Within r2SCAN+rVV10, a film of hexagonal ThNi2(0001) on cubic BeS(111)B is found to have a shortest distance across of 2.29 Å and an interface dipole of -0.162 eV.
Measurements on ZrSi2 (Cmcm) find a work function of 3.95 eV. The (101) surface of ZrSi2 (P42/nmc) was studied in r²SCAN, where its work function equals 4.5 eV.
cubic La4P3 (#220) was studied in r2SCAN+rVV10, where its mean Bader charge (La) equals 1.37 e and its mean Bader charge (P) equals -1.83 e.
rhombohedral RuV8Nb3 (#160) was studied in r²SCAN, where its mean Bader basin volume (Nb) equals 16.5 Å³, its mean Bader basin volume (V) equals 13.1 Å³ and its mean Bader basin volume (Ru) equals 21.5 Å³.
Cs2PoI4 (I4/mmm) was studied in r2SCAN+rVV10, where its electron effective mass equals 0.57 m_e.
IrTe2 on GaN(0001) was studied in r2SCAN with HSE06 band edges (remark: this method failed its lab check), where its electron barrier equals 0.90 eV and its hole barrier equals 2.25 eV.
Mo0.75W0.25Se2 on HfSSe was studied in r2SCAN+rVV10, where its binding energy equals 15.7 meV/Å², its spacing equals 3.52 Å and its interface dipole equals -0.0533 eV.
Within r²SCAN, Ca3Si2O6(OH)2·2H2O (Cc) is found to have an electron Frohlich coupling of 2.61, an electron polaron binding of 184 meV, an electron polaron mass of 0.81 m_e, a hole Frohlich coupling of 8.10 and a mean longitudinal polar phonon of 68 meV.
tetragonal U2Cs3SCl10 (#139) was studied in r2SCAN+U, where its energy above hull equals 60 meV/atom and its density equals 3.55 g/cm³.
tetragonal Fe2Ba2CsF11 (#139) was studied in r2SCAN+U, where its nearest neighbours (Fe–F) equals 1.93 Å, its nearest neighbours (Ba–F) equals 2.78 Å and its nearest neighbours (Cs–F) equals 3.12 Å.
Within r2SCAN+rVV10, AlTiOx glass (Al:Ti = 71:29) (remark: a learned potential made the glass) is found to have a harmonic heat capacity (100 K) of 0.219 J/(g K), a harmonic heat capacity (150 K) of 0.386 J/(g K), a harmonic heat capacity (200 K) of 0.531 J/(g K), a harmonic heat capacity (250 K) of 0.649 J/(g K), a harmonic heat capacity (300 K) of 0.740 J/(g K) and a harmonic heat capacity (400 K) of 0.864 J/(g K).
Within r2SCAN with HSE06 band edges, a Nd(K) center in rock-salt KH is found to have an emission width at 300 K (hole capture at charge +1) of 0.63 eV.
Pd2In2O7 (Fd-3m) (at 300 K) was studied in r²SCAN, where its cubic forces at classical thermal displacements percent of harmonic equals 12, its four phonon percent of heat carrying phonons scattering equals 6 and its tunnelling percent of conductivity equals 5.
Within DD-PBE0, monoclinic AsTaO4 (#8) is found to have a computed band gap of 4.3 eV.
Within r²SCAN, cubic AgPtMgSc (#216) is found to have a colour CIELAB (L*) of 74, a colour CIELAB (a*) of 5, a colour CIELAB (b*) of 5 and a colour CIELAB (C*) of 8.
orthorhombic Rh4La2SrAs4 (#47) was studied in r²SCAN, where its electrons per atom (filled shells, La 5d) equals 2.0, its band centre from the Fermi level (filled shells, La 5d) equals -2.74 eV, its electrons per atom (filled shells, La 4f) equals 0.2, its band centre from the Fermi level (filled shells, La 4f) equals -1.80 eV, its electrons per atom (filled shells, Rh 4d) equals 8.4 and its band centre from the Fermi level (filled shells, Rh 4d) equals -2.43 eV.